Simulation summary

Q: What does HSE06+SOC give for holes in LaGaOSe2 (Pca21)?
A: The Seebeck coefficient (1e+18 cm⁻³ doping, 300 K) is 428 μV K⁻¹, the Seebeck coefficient (1e+19 cm⁻³ doping, 300 K) is 238 μV K⁻¹, the Seebeck coefficient (1e+20 cm⁻³ doping, 300 K) is 92 μV K⁻¹ and the Seebeck coefficient (1e+21 cm⁻³ doping, 300 K) is 46 μV K⁻¹.

Task: estimate the r2SCAN+SOC result for electrons in Ba3Te2S (P-3m1).
Answer: Seebeck coefficient (1e+18 cm⁻³ doping, 300 K) -496 μV K⁻¹, Seebeck coefficient (1e+19 cm⁻³ doping, 300 K) -300 μV K⁻¹, Seebeck coefficient (1e+20 cm⁻³ doping, 300 K) -124 μV K⁻¹ and Seebeck coefficient (1e+21 cm⁻³ doping, 300 K) -30 μV K⁻¹